Calculated properties

tetragonal OSeZn2 (space group P-4m2) was studied in PET-OMAD-S (machine-learned potential) (remark: doubtful: the cell and its end members may not have kept one structure), where its energy of mixing from ZnSe and ZnO in the F-43m structure equals 150.1 meV/atom.